crystal & symmetry & case & functional & average frequency-normalised phonon linewidth at 300 K (Boltzmann transport, r2SCAN) [%] \\
\hline
Cs$_{2}$Te$_{3}$ & Cmc2$_{1}$ & - & Boltzmann equation in r²SCAN & 4.69 \\
Na2Sn2Se5 & Pbca & - & Boltzmann equation in r²SCAN & 9.04 \\
AlTlTe$_{2}$ & I4/mcm & temperature: 300 & Boltzmann equation in r²SCAN+rVV10 & 9.62 \\